DFT results

| Formula | Case | Theory | PL band width W(300 K) for hole capture by the -1 state [eV] |
|---|---|---|---|
| olivine-type Mg₂SiS₄ | substitutional Ni impurity at the Mg site, site 4a at 0 0 0 | r²SCAN with HSE06 band edges | 0.35 |